At the PBEsol+DMFT at 600 K with a fixed double counting level, VNiSi in Pnma (double counting: fixed, bands: pbesol, kelvin: 600) shows a minimum of the magnetic-ion character at the VBM and at the CBM (DMFT, 0 if gapless or if the gap is set by a wide band) of 0.00 % and an electronic heat capacity coefficient by DMFT of 8.7 mJ/(mol K²).
According to r2SCAN+DMFT at 600 K with a fixed double counting, Ni3Ir8 in No. 12 has a minimum of the magnetic-ion character at the VBM and at the CBM (DMFT, 0 if gapless or if the gap is set by a wide band) of 0.00 % and an electronic heat capacity coefficient by DMFT of 33.7 mJ/(mol K²).
According to PBEsol+DMFT at 600 K with a fixed double counting, β1-Ni3Si has a minimum of the magnetic-ion character at the VBM and at the CBM (DMFT, 0 if gapless or if the gap is set by a wide band) of 0.00 % and an electronic heat capacity coefficient by DMFT of 7.2 mJ/(mol K²).
According to PBEsol+DMFT at 600 K with a fixed double counting, Ti2Cr2AlC3 in P63/mmc (double counting: fixed, bands: pbesol, kelvin: 600) has a minimum of the magnetic-ion character at the VBM and at the CBM (DMFT, 0 if gapless or if the gap is set by a wide band) of 0.00 % and an electronic heat capacity coefficient by DMFT of 21.6 mJ/(mol K²).
According to PBEsol+DMFT at 600 K with a fixed double counting, Dy5Ni2Sb in No. 140 (remark: 4f levels left out) has a minimum of the magnetic-ion character at the VBM and at the CBM (DMFT, 0 if gapless or if the gap is set by a wide band) of 0.00 % and an electronic heat capacity coefficient by DMFT of 17.12 mJ/(mol K²).
According to r2SCAN+DMFT at 600 K with a fixed double counting, FeGaSn in Fddd has a minimum of the magnetic-ion character at the VBM and at the CBM (DMFT, 0 if gapless or if the gap is set by a wide band) of 0.00 % and an electronic heat capacity coefficient by DMFT of 50.4 mJ/(mol K²).
According to PBEsol+DMFT at 600 K with a fixed double counting, Ti3Sn in Pm-3m has a minimum of the magnetic-ion character at the VBM and at the CBM (DMFT, 0 if gapless or if the gap is set by a wide band) of 0.00 % and an electronic heat capacity coefficient by DMFT of 18.64 mJ/(mol K²).
At the r2SCAN+DMFT at 600 K with a fixed double counting level, TiNiAs in No. 62 shows a minimum of the magnetic-ion character at the VBM and at the CBM (DMFT, 0 if gapless or if the gap is set by a wide band) of 0.00 % and an electronic heat capacity coefficient by DMFT of 5.19 mJ/(mol K²).
At the r2SCAN+DMFT at 600 K with a fixed double counting level, Ti2Sn3 in No. 64 shows a minimum of the magnetic-ion character at the VBM and at the CBM (DMFT, 0 if gapless or if the gap is set by a wide band) of 0.00 % and an electronic heat capacity coefficient by DMFT of 6.45 mJ/(mol K²).
At the PBEsol+DMFT at 600 K with a fixed double counting level, Ti6VFe5N2 in No. 166 (double counting: fixed, bands: pbesol, kelvin: 600) shows a minimum of the magnetic-ion character at the VBM and at the CBM (DMFT, 0 if gapless or if the gap is set by a wide band) of 0.00 % and an electronic heat capacity coefficient by DMFT of 83 mJ/(mol K²).
At the PBEsol+DMFT at 600 K with a fixed double counting level, Zr2Mo2C3 in No. 166 (double counting: fixed, bands: pbesol, kelvin: 600) shows a minimum of the magnetic-ion character at the VBM and at the CBM (DMFT, 0 if gapless or if the gap is set by a wide band) of 0.00 % and an electronic heat capacity coefficient by DMFT of 9.121 mJ/(mol K²).
According to PBEsol+DMFT at 600 K with a fixed double counting, MnAl6 in Cmcm has a minimum of the magnetic-ion character at the VBM and at the CBM (DMFT, 0 if gapless or if the gap is set by a wide band) of 0.00 % and an electronic heat capacity coefficient by DMFT of 5.81 mJ/(mol K²).
At the PBEsol+DMFT at 600 K with a fixed double counting level, HfCoGa5 in No. 123 shows a minimum of the magnetic-ion character at the VBM and at the CBM (DMFT, 0 if gapless or if the gap is set by a wide band) of 0.00 % and an electronic heat capacity coefficient by DMFT of 6.09 mJ/(mol K²).
At the PBEsol+DMFT at 600 K with a fixed double counting level, Nb4V2Si5 in No. 72 shows a minimum of the magnetic-ion character at the VBM and at the CBM (DMFT, 0 if gapless or if the gap is set by a wide band) of 0.00 % and an electronic heat capacity coefficient by DMFT of 19.1 mJ/(mol K²).
At the PBEsol+DMFT at 600 K with a fixed double counting level, LuNi4As2 in No. 136 shows a minimum of the magnetic-ion character at the VBM and at the CBM (DMFT, 0 if gapless or if the gap is set by a wide band) of 0.00 % and an electronic heat capacity coefficient by DMFT of 12.81 mJ/(mol K²).
According to PBEsol+DMFT at 600 K with a fixed double counting, TmCoGa3 in No. 62 (remark: 4f levels left out) has a minimum of the magnetic-ion character at the VBM and at the CBM (DMFT, 0 if gapless or if the gap is set by a wide band) of 0.00 % and an electronic heat capacity coefficient by DMFT of 5.95 mJ/(mol K²).
According to r2SCAN+DMFT at 600 K with a fixed double counting, Ti2ZnN in No. 63 has a minimum of the magnetic-ion character at the VBM and at the CBM (DMFT, 0 if gapless or if the gap is set by a wide band) of 0.00 % and an electronic heat capacity coefficient by DMFT of 5.32 mJ/(mol K²).
According to r2SCAN+DMFT at 600 K with a fixed double counting, YNi2 in No. 227 has a minimum of the magnetic-ion character at the VBM and at the CBM (DMFT, 0 if gapless or if the gap is set by a wide band) of 0.00 % and an electronic heat capacity coefficient by DMFT of 2.7 mJ/(mol K²).
According to r2SCAN+DMFT at 600 K with a fixed double counting, Nb2V10Au3Hg in No. 47 (double counting: fixed, bands: r2scan, kelvin: 600) has a minimum of the magnetic-ion character at the VBM and at the CBM (DMFT, 0 if gapless or if the gap is set by a wide band) of 0.00 % and an electronic heat capacity coefficient by DMFT of 123 mJ/(mol K²).
At the PBEsol+DMFT at 600 K with a fixed double counting level, Ti2VIn in P4/mmm shows a minimum of the magnetic-ion character at the VBM and at the CBM (DMFT, 0 if gapless or if the gap is set by a wide band) of 0.00 % and an electronic heat capacity coefficient by DMFT of 14.72 mJ/(mol K²).
At the PBEsol+DMFT at 600 K with a fixed double counting level, CoSi in No. 14 shows a minimum of the magnetic-ion character at the VBM and at the CBM (DMFT, 0 if gapless or if the gap is set by a wide band) of 0.00 % and an electronic heat capacity coefficient by DMFT of 1.6 mJ/(mol K²). Experimentally, CoSi (P213) has a Sommerfeld coefficient of 1.3 mJ/(mol K²).
According to r2SCAN+DMFT at 600 K with a fixed double counting, ScFeGe in No. 189 (double counting: fixed, bands: r2scan, kelvin: 600) has a minimum of the magnetic-ion character at the VBM and at the CBM (DMFT, 0 if gapless or if the gap is set by a wide band) of 0.00 % and an electronic heat capacity coefficient by DMFT of 25.8 mJ/(mol K²).
At the PBEsol+DMFT at 600 K with a fixed double counting level, CoZn2 in I4/mmm shows a minimum of the magnetic-ion character at the VBM and at the CBM (DMFT, 0 if gapless or if the gap is set by a wide band) of 0.00 % and an electronic heat capacity coefficient by DMFT of 9 mJ/(mol K²).
At the PBEsol+DMFT at 600 K with a fixed double counting level, Li5IrZn2 in No. 166 (double counting: fixed, bands: pbesol, kelvin: 600) shows a minimum of the magnetic-ion character at the VBM and at the CBM (DMFT, 0 if gapless or if the gap is set by a wide band) of 0.00 % and an electronic heat capacity coefficient by DMFT of 7.60 mJ/(mol K²).